r2SCAN run on Li4 N2 O1 (P4/mmm, no. 123) finished: unit cell volume = 66.22 Å³, number of atoms in the cell = 7
r2SCAN+rVV10 run on Ag2 Cd1 S1 Se3 Si1 (Cm, no. 8) finished: volume of the conventional unit cell = 389.3 Å³, number of formula units Z = 2
MACE-MPA-0+D3(BJ) (machine-learned potential) run on F6 K1 Mg2 Rb1 (Fm-3m, no. 225) finished: cell volume (40 atoms) = 530.2 Å³
HSEsol run on Au4 Bi4 Ca1 (I4/m, no. 87) finished: cell volume = 467.4 Å³, number of atoms in the cell = 18
r2SCAN run on hexagonal Na3Bi (P6_3/mmc, no. 194) finished: volume of the unit cell (Z = 2) = 244.5 Å³
PBEsol run on ZrFeCo4 (F-43m) finished: unit-cell volume = 292.9 Å³, number of formula units Z = 4
PBE run on L10 NiFe finished: cell volume (Z = 1) = 22.78 Å³
PBEsol run on Ba1 Ni3 (R-3m, no. 166) finished: conventional cell volume (hexagonal axes, Z = 3) = 223.9 Å³
HSE06 run on Ag2 Al1 S4 Tl1 (I-4, no. 82) finished: unit-cell volume (Z = 2) = 375.7 Å³
r2SCAN+rVV10 run on Bi1 Lu3 S6 (P2_1/m, no. 11) finished: conventional cell volume = 499.8 Å³, number of formula units Z = 2
EAM (force field) run on PdCu6 (P4/mmm) (remark: doubtful: it relaxed to a cell whose proportions differ from the given one's by over 8%) finished: unit cell volume (7 atoms) = 93.56 Å³, volume per atom = 13.37 Å³
r2SCAN-L run on Ag1 Sc1 Se4 Si1 (I-4, no. 82) finished: conventional cell volume (14 atoms) = 365.9 Å³, volume per atom = 26.14 Å³